KSe8Ti4 [No. 166] by r2SCAN+rVV10 -> unit-cell volume (hexagonal axes, Z = 3) 1063 Å³